DFT results

| Crystal | Symmetry | Theory | Result |
|---|---|---|---|
| orthorhombic HgSr2F6 | Immm | r2SCAN meta-GGA | electron mass parallel to the a-axis 0.65 m0; electron m* (∥ b) 0.76 m0; electron m* (∥ c) 0.89 m0 |
| monoclinic C13H12O5 | P21 | r2SCAN+rVV10 | electron mass parallel to the a-axis 1.1 m0; electron m* (∥ b) 2.4 m0 |
| rhombohedral RuFeMg2O6 | R3 | r2SCAN+U | electron effective mass in the ab plane 1.9 m0; electron m* (∥ c) 4.4 m0 |
| monoclinic Ag3CsSe2 | C2/m | r2SCAN+rVV10 | electron m* (∥ b) 0.20 m0; electron effective mass me* at 27° to [101] 0.21 m0; electron effective mass me* at 7° to [10−1] 0.22 m0 |
| RbSbF6 | R-3 | r2SCAN meta-GGA | electron effective mass in the ab plane 0.86 m0; electron m* (∥ c) 0.89 m0 |
| orthorhombic CuTlFrF6 | Imma | r2SCAN meta-GGA | electron m* (∥ c) 1.6 m0; electron m* (∥ b) 1.7 m0; electron mass parallel to the a-axis 1.9 m0 |
| monoclinic H2Cl4 | Cm | r2SCAN+rVV10 | conduction-band effective mass 22° off the bc-plane normal 5.2 m0; electron m* (∥ b) 6.1 m0; electron effective mass me* at 5° to [10−1] 8.9 m0 |
| C10H8CdClN3S | P-1 | r2SCAN+rVV10 | conduction-band effective mass 16° off the bc-plane normal 2.0 m0; electron m* (∥ b) 2.6 m0 |
| rhombohedral CsAsP2O8 | R-3 | r2SCAN meta-GGA | electron effective mass in the ab plane 1.4 m0; electron m* (∥ c) 2.2 m0 |
| Li2CuBrCl2 | Cmc21 | r2SCAN meta-GGA | electron m* (∥ c) 0.41 m0; electron mass parallel to the a-axis 0.44 m0; electron m* (∥ b) 0.44 m0 |
| trigonal Cr2ScRbO8 | P-3m1 | r2SCAN meta-GGA | electron effective mass in the ab plane 1.5 m0; electron m* (∥ c) 4.9 m0 |
| monoclinic DyCe2Cs3S6 | C2/m | r2SCAN+rVV10 | electron m* (∥ b) 0.61 m0; conduction-band effective mass 7° off the bc-plane normal 0.62 m0; conduction-band effective mass at 7° from the c axis 0.65 m0 |
| monoclinic CrCsP2SeS6 | C2 | r2SCAN+rVV10 | electron m* (∥ b) 2.2 m0; conduction-band effective mass 2° off the bc-plane normal 14 m0 |
| CaCo2(P2O7)2 | P1 | r2SCAN+U | conduction-band effective mass at 3° from the c axis 12 m0 |
| trigonal RuRb3O5 | P3121 | r2SCAN meta-GGA | electron effective mass in the ab plane 9.3 m0 |
| tetragonal PuLuO4 | P4/mmm | r2SCAN meta-GGA | electron effective mass in the ab plane 1.6 m0; electron m* (∥ c) 2.3 m0 |
| triclinic GaTeSe2 | P1 | r2SCAN+rVV10 | electron m* (∥ c) 0.18 m0; electron effective mass me* at 22° to [110] 2.6 m0; electron effective mass me* at 18° to [1−10] 2.9 m0 |
| tetragonal Cu2AgPS4 | I-42m | r2SCAN meta-GGA | electron effective mass in the ab plane 0.28 m0; electron m* (∥ c) 0.26 m0 |
| monoclinic SmTlSiSe4 | P21/m | r2SCAN+rVV10 | electron m* (∥ b) 0.52 m0; electron effective mass at 2° from the a axis 0.60 m0; electron mass 2° off the ab-plane normal 1.4 m0 |
| CsCaYF6 | Imma | r2SCAN meta-GGA | electron m* (∥ b) 0.56 m0; electron mass parallel to the a-axis 0.61 m0; electron m* (∥ c) 0.62 m0 |
| rhombohedral lanthanum scandate | R-3c | r2SCAN meta-GGA | electron effective mass in the ab plane 2.4 m0; electron m* (∥ c) 2.1 m0 |
| HgTeCl | C2/m | r2SCAN+rVV10 | electron m* (∥ b) 0.13 m0; electron effective mass me* at 9° to [101] 0.28 m0; electron effective mass me* at 18° to [10−1] 0.37 m0 |
| Sr4OCl6 | P63mc | r2SCAN+rVV10 | electron effective mass in the ab plane 0.42 m0; electron m* (∥ c) 0.38 m0 |
| orthorhombic IrSbSe | Pca21 | r2SCAN meta-GGA | electron mass parallel to the a-axis 0.67 m0; electron m* (∥ b) 0.71 m0; electron m* (∥ c) 0.73 m0 |